DFT results

- tetragonal Ba2HfO4 (I4/mmm, tetragonal), point defect V_{Ba}: r2SCAN with HSE06 band edges N_unpaired (q = -1) 1, N_unpaired (q = -2) 0.00
- tetragonal CaNdO2 (I41/amd, tetragonal): DFT-r2SCAN average volume per atom 14.9 Å3/atom
- monoclinic MgBeSe2 (Cm, monoclinic): DFT-PBEsol K0 61 GPa
- orthorhombic YRuSi (Pnma, orthorhombic): DFT-r2SCAN ρ(300 K) 71.0 micro-ohm cm
- RbH3P2O6 (P-1): DFT-r2SCAN K0 21 GPa
- hexagonal ordered W0.75Mo0.25S2 (P-6m2, hexagonal): r2SCAN+rVV10 lattice thermal conductivity along the a axis at 300 K from the Boltzmann transport equation with r2SCAN 184.19 W/m·K, component of the lattice thermal conductivity tensor along b at 300 K (DFT-r2SCAN, BTE) 184.19 W/m·K, phonon thermal conductivity along the c axis at 300 K from r2SCAN Boltzmann transport calculations 1.75 W/m·K, phonon mean-free-path at a normalised accumulated thermal conductivity of 0.5 at 300 K (Peierls–Boltzmann equation, r²SCAN) 370.3 nm, mean κ_lat at 300 K with no phonon–isotope scattering (r2SCAN phonon BTE) 164.50 W/m·K, r2SCAN BTE 4ph share of heat-carrying phonon scattering at T = 300 K 4.0 %
- orthorhombic calcium metasilicate (Imma, orthorhombic): DFT-r2SCAN n-type DOS effective mass 0.43 m_e, effective conduction band density of states (300 K) 7.1e+18 cm⁻³, energy distance from the lowest conduction band to the next 0.82 eV, hole effective mass mh* 1.3 m_e, DOS effective mass m*_DOS (holes) 2.3 m_e, effective density of states for holes at T = 300 K 8.9e+19 cm⁻³
- BiTlF6 (Fm-3m), -1.2% uniaxial strain along [001]: HLE17 theoretical electronic band gap 3.00 eV